## beta-PbO$_{2}$ in P4$_{2}$/mnm
r²SCAN results
onset of interband transitions: 0.52 eV
solar-weighted absorptance of an optically thick sample: 80 %
visible light transmittance of a 10 nm film: 72 %
width of the energy range where the principal components of Re ε differ in sign: 0.00 eV
average interband ε₂ between 800 and 2500 nm: 2.5

## Ru2CrSn in Fm-3m
r²SCAN results
onset of interband transitions: 0.52 eV
solar-weighted absorptance of an optically thick sample: 42 %
visible light transmittance of a 10 nm film: 12 %
average interband ε₂ between 800 and 2500 nm: 21

## YInPo2 in R-3m
r2SCAN+rVV10 results
onset of interband transitions: 1.57 eV
solar-weighted absorptance of an optically thick sample: 59 %
visible light transmittance of a 10 nm film: 28 %
width of the energy range where the principal components of Re ε differ in sign: 0.00 eV
average interband ε₂ between 800 and 2500 nm: 0.14

## Ag$_{3}$Sc$_{3}$SnSe$_{8}$ in R$\bar{3}$m
r²SCAN results
onset of interband transitions: 1.06 eV
solar-weighted absorptance of an optically thick sample: 70 %
visible light transmittance of a 10 nm film: 53 %
width of the energy range where the principal components of Re ε differ in sign: 0.00 eV
average interband ε₂ between 800 and 2500 nm: 0.97